DFT results

Q: What does AM05 give for orthorhombic Rb₂IBrF₂ [Cmcm, no. 63] (remark: doubtful: it includes the strain energy of another functional's geometry)?
A: The formation enthalpy is -1.8 eV/atom.